DFT results

KBa2Ge2Cl (Cmmm, orthorhombic); DFT (r2SCAN); cell volume 414.6 Å³; number of atoms in the cell 12